formula  space group  system  method  Eu Mössbauer isomer shift with respect to EuF3 [mm/s]  signed quadrupole coupling constant (QCC) of Eu [mm/s]  EFG Vzz (Eu) [×10²¹ V/m²]  asymmetry parameter of the electric field gradient at Eu
Eu1 Ge2 La2 S8  Cc  151Eu nuclear gamma resonance (NGR) spectrum  r2SCAN+rVV10  -12.8  -13.87  -11.0  0.47